- YUS3 (yttrium uranium sulfide) in No. 62: r2SCAN meta-GGA energy above the ground-state hull 10 meV per atom, cohesive energy (E_coh) 5.85 eV per atom, calculated density 6.30 g/cc, energy of formation including the spin-orbit interaction -2.148 eV per atom
- Sr6CaZr(BO3)6 in R-3, La on Ca's site: r2SCAN with HSE06 band edges (remark: further charges may be stable) number of unpaired spins in charge state +1 0.00, number of unpaired spins in charge state 0 1
- Zn6MgS6Se in No. 160, -2% biaxial strain in the (0001) plane: GGA-PBEsol atomic volume 19.6 Å^3/atom
- TiFeCo6 in P4/mmm: r2SCAN + spin-orbit coupling spin magnetisation 1.44 T
- Ga3PTe3 in No. 8, n-type carriers: HSE06 + spin-orbit coupling largest ratio of power factor to scattering time at room temperature 7.4 ×10¹⁰ W/(m K² s), largest ratio of power factor to scattering time at 600 K 25 ×10¹⁰ W/(m K² s), largest ratio of power factor to scattering time at 900 K 47 ×10¹⁰ W/(m K² s)
- In4GaBi2 intermetallic in No. 65: r2SCAN+rVV10 mean Bader charge on indium atoms 0.11 e, mean Bader charge on gallium atoms -0.03 e, mean Bader charge on bismuth atoms -0.20 e
- perovskite-type Rh3LaB: CHGNet 0.3.0 (machine-learned potential) longitudinal sound speed in the polycrystalline material 4.312 km s⁻¹, polycrystalline transverse sound velocity 1.412 km s⁻¹, θ_D from elastic constants 190.7 K
- TaRuAs in P-6m2: HSE06 hybrid DFT theoretical band gap E_g 0.00 eV